Calculations on Y2RuPd [P4/mmm] with r²SCAN yield a main component Vzz of the EFG tensor at Pd of -4.81 ×10²¹ V/m², a ηQ(Pd) of 0.00, an absolute value of eQV_zz/h at the palladium nucleus of 76.8 MHz and a highest-frequency Pd NQR line of 23.0 MHz.

Calculations on Ti10CoSnSb4 [I422] with r²SCAN yield a main component Vzz of the EFG tensor at Sb of 12.9 ×10²¹ V/m², a ηQ(Sb) of 0.70, an absolute value of eQV_zz/h at the antimony nucleus of 170 MHz and a highest-frequency Sb NQR line of 47.3 MHz.

With r²SCAN, we obtain for Zr10Ga6C [P-31m] a main component Vzz of the EFG tensor at Ga of 5.69 ×10²¹ V/m², a ηQ(Ga) of 0.13, an absolute value of eQV_zz/h at the gallium nucleus of 23.5 MHz, a highest-frequency Ga NQR line of 11.8 MHz, a main component Vzz of the EFG tensor at C of -0.32 ×10²¹ V/m² and a ηQ(C) of 0.00.

With r2SCAN+rVV10, we obtain for Ni(BrO4)2·6H2O [P-3] a main component Vzz of the EFG tensor at Ni of 0.156 ×10²¹ V/m², a ηQ(Ni) of 0.00, an absolute value of eQV_zz/h at the nickel nucleus of 0.610 MHz, a highest-frequency Ni NQR line of 0.305 MHz, a main component Vzz of the EFG tensor at Br of -0.22 ×10²¹ V/m² and a ηQ(Br) of 0.00.

Calculations on HfZr2Co2 [P4/mbm] with r²SCAN yield a main component Vzz of the EFG tensor at Hf of 22.1 ×10²¹ V/m², a ηQ(Hf) of 0.00, an absolute value of eQV_zz/h at the hafnium nucleus of 1804 MHz, a highest-frequency Hf NQR line of 387 MHz, a main component Vzz of the EFG tensor at Zr of -4.64 ×10²¹ V/m² and a ηQ(Zr) of 0.89.

Calculations on TlLaHgTe3 [Cmcm] with r2SCAN+rVV10 yield a main component Vzz of the EFG tensor at Tl of -4.96 ×10²¹ V/m², a main component Vzz of the EFG tensor at La of 4.82 ×10²¹ V/m², a ηQ(La) of 0.36, an absolute value of eQV_zz/h at the lanthanum nucleus of 24.0 MHz and a highest-frequency La NQR line of 5.07 MHz.

Calculations on Zr3Nb2Ge3 [P6_3/mcm] with r²SCAN yield a main component Vzz of the EFG tensor at Zr of -5.26 ×10²¹ V/m², a ηQ(Zr) of 0.35, an absolute value of eQV_zz/h at the zirconium nucleus of 22.4 MHz, a highest-frequency Zr NQR line of 6.55 MHz, a main component Vzz of the EFG tensor at Nb of -4.40 ×10²¹ V/m² and a ηQ(Nb) of 0.00.

With r²SCAN, we obtain for Gd5Ru2O12 [C2/m] a main component Vzz of the EFG tensor at Ru of -2.01 ×10²¹ V/m², a ηQ(Ru) of 0.70, an absolute value of eQV_zz/h at the ruthenium nucleus of 22.3 MHz and a highest-frequency Ru NQR line of 6.21 MHz.

With r²SCAN, we obtain for ScFeGe [P-62m] a main component Vzz of the EFG tensor at Sc of 0.52 ×10²¹ V/m², a ηQ(Sc) of 0.76, an absolute value of eQV_zz/h at the scandium nucleus of 2.77 MHz, a highest-frequency Sc NQR line of 0.557 MHz, a main component Vzz of the EFG tensor at Fe of -2.90 ×10²¹ V/m² and a ηQ(Fe) of 0.65.

Calculations on CrNi3Pt [C2/m] with r²SCAN yield a main component Vzz of the EFG tensor at Cr of -0.60 ×10²¹ V/m², an absolute value of eQV_zz/h at the chromium nucleus of 2.18 MHz and a highest-frequency Cr NQR line of 1.10 MHz.

With r²SCAN, we obtain for Zr4CuN2 [Cmcm] a main component Vzz of the EFG tensor at Cu of 3.98 ×10²¹ V/m², a ηQ(Cu) of 0.85, an absolute value of eQV_zz/h at the copper nucleus of 21.2 MHz, a highest-frequency Cu NQR line of 11.8 MHz, a main component Vzz of the EFG tensor at N of -0.25 ×10²¹ V/m² and a ηQ(N) of 0.96.

Calculations on La4Bi2N [I4/mmm] with r2SCAN+rVV10 yield a main component Vzz of the EFG tensor at Bi of -10.5 ×10²¹ V/m², a ηQ(Bi) of 0.00, an absolute value of eQV_zz/h at the bismuth nucleus of 108 MHz, a highest-frequency Bi NQR line of 17.9 MHz, a main component Vzz of the EFG tensor at N of 4.51 ×10²¹ V/m² and a ηQ(N) of 0.00.

Calculations on TaW5 [Cmmm] with r²SCAN yield a main component Vzz of the EFG tensor at Ta of -1.20 ×10²¹ V/m², a ηQ(Ta) of 0.31, an absolute value of eQV_zz/h at the tantalum nucleus of 92.1 MHz and a highest-frequency Ta NQR line of 19.5 MHz.

With r2SCAN+rVV10, we obtain for Ag2ZnI4 [Pmn2_1] a main component Vzz of the EFG tensor at Ag of -2.04 ×10²¹ V/m², a ηQ(Ag) of 0.30, a main component Vzz of the EFG tensor at Zn of 0.59 ×10²¹ V/m², a ηQ(Zn) of 0.44, an absolute value of eQV_zz/h at the zinc nucleus of 1.73 MHz and a highest-frequency Zn NQR line of 0.501 MHz.

With r²SCAN, we obtain for MgRuAs [Pnma] a main component Vzz of the EFG tensor at Mg of -1.28 ×10²¹ V/m², a ηQ(Mg) of 0.10, an absolute value of eQV_zz/h at the magnesium nucleus of 6.17 MHz, a highest-frequency Mg NQR line of 1.85 MHz, a main component Vzz of the EFG tensor at Ru of -2.70 ×10²¹ V/m² and a ηQ(Ru) of 0.54.

With r²SCAN, we obtain for Li3Ta7O19 [P6_3/m] a main component Vzz of the EFG tensor at Li of -0.52 ×10²¹ V/m², a ηQ(Li) of 0.36, an absolute value of eQV_zz/h at the lithium nucleus of 0.506 MHz and a highest-frequency Li NQR line of 0.259 MHz.

Calculations on Ba2MnIrO6 [Fm-3m] with r2SCAN+U yield a main component Vzz of the EFG tensor at Ba of 0.00 ×10²¹ V/m², a main component Vzz of the EFG tensor at Mn of 0.00 ×10²¹ V/m², a main component Vzz of the EFG tensor at Ir of 0.00 ×10²¹ V/m², a main component Vzz of the EFG tensor at O of 8.88 ×10²¹ V/m², a ηQ(O) of 0.00 and an absolute value of eQV_zz/h at the oxygen nucleus of 5.50 MHz.

With r2SCAN+rVV10, we obtain for KZnScCl6 [P-31c] a main component Vzz of the EFG tensor at K of -0.88 ×10²¹ V/m², a ηQ(K) of 0.00, an absolute value of eQV_zz/h at the potassium nucleus of 1.28 MHz, a highest-frequency K NQR line of 0.639 MHz, a main component Vzz of the EFG tensor at Zn of -0.23 ×10²¹ V/m² and a ηQ(Zn) of 0.00.

With r²SCAN, we obtain for Chevrel phase LuMo6S8 a main component Vzz of the EFG tensor at Lu of -26.4 ×10²¹ V/m², a ηQ(Lu) of 0.00, an absolute value of eQV_zz/h at the lutetium nucleus of 2232 MHz, a highest-frequency Lu NQR line of 478 MHz, a main component Vzz of the EFG tensor at Mo of 3.86 ×10²¹ V/m² and a ηQ(Mo) of 0.65.

Calculations on Tl2Cd3Br8 [C2/m] with r2SCAN+rVV10 yield a main component Vzz of the EFG tensor at Tl of -8.05 ×10²¹ V/m² and a ηQ(Tl) of 0.13.

With r²SCAN, we obtain for La6CoIn2N [P-1] a main component Vzz of the EFG tensor at Co of -17.1 ×10²¹ V/m², a ηQ(Co) of 0.01, an absolute value of eQV_zz/h at the cobalt nucleus of 174 MHz, a highest-frequency Co NQR line of 37.3 MHz, a main component Vzz of the EFG tensor at In of 0.99 ×10²¹ V/m² and a ηQ(In) of 0.85.

Calculations on C21H10BrClMnNO4 [P-1] with r2SCAN+rVV10 yield a main component Vzz of the EFG tensor at N of -5.42 ×10²¹ V/m², a ηQ(N) of 0.11, an absolute value of eQV_zz/h at the nitrogen nucleus of 2.68 MHz, a highest-frequency N NQR line of 2.08 MHz, a main component Vzz of the EFG tensor at Mn of 3.23 ×10²¹ V/m² and a ηQ(Mn) of 0.97.

With r2SCAN+U+rVV10, we obtain for Fr2NiO2 [I4/mmm] a main component Vzz of the EFG tensor at Fr of 15.7 ×10²¹ V/m², a ηQ(Fr) of 0.01, a main component Vzz of the EFG tensor at Ni of 0.28 ×10²¹ V/m², a ηQ(Ni) of 0.01, an absolute value of eQV_zz/h at the nickel nucleus of 1.09 MHz and a highest-frequency Ni NQR line of 0.547 MHz.

Calculations on Hf4RhAl [I422] with r²SCAN yield a main component Vzz of the EFG tensor at Al of 1.45 ×10²¹ V/m², a ηQ(Al) of 0.00, an absolute value of eQV_zz/h at the aluminum nucleus of 5.16 MHz and a highest-frequency Al NQR line of 1.55 MHz.